When CsKPdCl6 (space group P312) is calculated with r²SCAN+rVV10, the splitting of the top two valence bands is 0.00 eV. When IrSnTe (space group P21/c) (on the lattice of IrSnSe) is calculated with r²SCAN, the lowest optical phonon frequency at Γ (imaginary shown as negative) is 72.15 cm-1. When Rh2NiAl3 (space group P4/mmm) is calculated with SevenNet-0 (machine-learned potential), the VRH shear modulus G is 36.63 GPa, the E_VRH is 102.8 GPa, the elastic tensor component C11 is 206.2 GPa, the elastic tensor component C12 is 170.8 GPa, the elastic tensor component C13 is 160.5 GPa and the elastic tensor component C33 is 196.3 GPa. When La3AgO5 (space group P2_1/m) is calculated with r²SCAN, the volume is 18.0 Å³ per atom. When MgMnAsO6 (space group P-31c) is calculated with r²SCAN+U, the rms thermal displacement of O atoms parallel to c at 298 K is 0.081 Å and the rms displacement of O perpendicular to c at 298 K is 0.072 Å. When the Li(Ge) defect in GeS (space group P2_1/m) (in the growth regime where the defect forms most readily) is calculated with r²SCAN+rVV10 with HSE06 band edges (remark: The perfect crystal gains by a distortion that a defect or a carrier set off in another calculation, so it is probably unstable at 0 K, and these numbers are for the undistorted form), the formation energy at the VBM for charge state +1 is 1.26 eV, the formation energy at the VBM for charge state 0 is 0.63 eV and the formation energy at the VBM for charge state -1 is 0.64 eV. When chalcopyrite AgAlS2 (space group I-42d) (at 300 K) is calculated with r²SCAN, the lattice thermal conductivity along the a axis within a single 100 nm grain is 0.96 W/(m K), the lattice thermal conductivity κ_L of an individual 100 nm crystallite along the b axis is 0.96 W/(m K) and the c-axis κ_ph within one 100 nm crystallite is 0.93 W/(m K). When Y6ZnS5 (space group C2/m) is calculated with r²SCAN, the second-order elastic constant C46 is 22.6 GPa. We ran r²SCAN on Cu3Au-type NbIr3 and found that its vib. free energy (50 K) is 29 meV/atom, its vib. free energy (100 K) is 25 meV/atom, its vib. free energy (200 K) is 7 meV/atom, its vib. free energy (298 K) is -23 meV/atom, its vib. free energy (600 K) is -157 meV/atom and its vib. free energy (1000 K) is -395 meV/atom. When MgZnO2 (space group P3m1) (ε_biax = +2% in the (0001) plane, all other strains zero) is calculated with r²SCAN0, the theoretical band gap E_g is 4.26 eV. As measured, Mg0.5Zn0.5O (alloy) has a band gap of 4.5 eV (film, metastable solid solution). When Ba2Cd3Ag (space group R-3m) is calculated with rev-vdW-DF2, the volume is 29.8 Å³ per atom. We ran r²SCAN on VFeP (space group P2_1/m) and found that its PDOS(E_F) of vanadium 3d orbitals per eV per atom of V is 0.49, its PDOS(E_F) of iron 3d orbitals per eV per atom of Fe is 0.38 and its PDOS(E_F) of phosphorus 3p orbitals per eV per atom of P is 0.025. When the neutral Si(C) defect (site 2 of 2) in GeSi11C2 (space group Cm) (28-atom supercell, referenced to the pure elements) is calculated with LDA (remark: doubtful: it includes the strain energy of another functional's geometry), the ΔE_f is -1.51 eV. We ran r²SCAN on ZrTi2Ni2Pd2As4 (space group Pm) and found that its nearest-neighbour bond length d(Ni–As) is 2.37 Å, its nearest-neighbour bond length d(Pd–As) is 2.45 Å, its nearest-neighbour bond length d(Ti–As) is 2.49 Å and its nearest-neighbour bond length d(Zr–As) is 2.69 Å. When Ti5Si3 on Si(110), with segregated As is calculated with r²SCAN, the γ_int is 0.49 J/m2. When BaCaSr4In2O2 (space group I4/mmm) (strained +3.38% in shear between [001] and [100]) is calculated with PBEsol, the lowest optical phonon frequency at Γ (imaginary shown as negative) is 11.48 cm-1. When Mg3PtAl3Sn2 (space group P-62m) is calculated with r²SCAN, the CIE L* is 83, the color coordinate a* is 3, the b* value is 0.00 and the CIELAB chroma C* is 3. When Y6AgIn (space group I4/mmm) is calculated with r²SCAN, the occupation n_5p per In atom is 2.7 and the band center ε_5p − E_F of occupied In states is -1.63 eV. We ran PBEsol on MgHg3SSe2Te (space group Cm) (+2.4% (100) biaxial strain) and found that its volume is 29.3 Å³ per atom. When C26H20N4O18Tb2 (space group P-1) is calculated with r²SCAN+rVV10 (remark: 4f levels left out), the energy above the convex hull is 280 meV/atom and the ρ is 2.38 g cm⁻³. When SiBrCl (space group Cc) is calculated with r²SCAN+rVV10, the zz component of the Cl electric-field-gradient tensor in its principal axis system is 19.8 ×10²¹ V/m², the (V_xx − V_yy)/V_zz at the Cl site is 0.04, the modulus of the chlorine nuclear quadrupole coupling e²Qq/h is 39.2 MHz and the highest nuclear quadrupole resonance frequency of chlorine is 19.6 MHz. We ran r²SCAN+U on Ho5Cr2O12 (space group C2) (remark: 4f moments left out; the magnetic order is undecided) and found that its maximum on-site magnetic moment is 1.66 μ_B, its magnetisation μ_0M is 0.15 T and its energy gain of the FM state over the most stable alternative spin configuration is 0.0 meV per magnetic atom. When Ba4ZnCd (space group P2/m) is calculated with PET-MAD-S 1.6 (machine-learned potential), the volume is 44.9 Å³ per atom. We ran r²SCAN on NaCa2Se (space group P4/nmm) and found that its volume is 33.4 Å³ per atom. We ran r²SCAN on 3R-TaSe2 and found that its Néel transition temperature is 187 K. We ran r²SCAN+rVV10 on K3BiSc2Se6 (space group C2/m) and found that its energy above the convex hull is 6 meV/atom, its cohesive energy is 4.06 eV/atom, its ρ is 4.54 g cm⁻³ and its heat of formation with spin-orbit effects included is -1.537 eV/atom. When Y2Ag3AuAl4 (space group P-4m2) is calculated with r²SCAN, the zz component of the Y electric-field-gradient tensor in its principal axis system is 2.88 ×10²¹ V/m² and the (V_xx − V_yy)/V_zz at the Y site is 0.15. We ran r²SCAN on Sc3SbN2 (space group P6_3/mmc) and found that its C_abs/V of a small sphere in water (400–700 nm) is 29 μm²/μm³ and its C_abs/V of a small sphere in water (700–1350 nm) is 5.0 μm²/μm³. When Y5Si3C (space group P6_3/mcm) is calculated with r²SCAN, the E_form is -0.72 eV/atom. When MgCd7Te8 (space group F-43m) is calculated with GW (G0W0 from r²SCAN), the theoretical band gap E_g is 1.99 eV. When LaFe2SbO6 (space group Cmc2_1) is calculated with r²SCAN+U, the magnetic moment per atom is 0.00 Bohr magnetons per atom. We ran r²SCAN on Cs3Rb2AtO6 (space group C2/m) and found that its nearest-neighbour bond length d(At–O) is 2.02 Å, its nearest-neighbour bond length d(Rb–O) is 2.90 Å and its nearest-neighbour bond length d(Cs–O) is 2.94 Å.